Compound & Method & Volume of the conventional unit cell [Å³] & Number of formula units Z \\
\hline
L10 IrTa & DFT-r2SCAN & 31.66 & 1 \\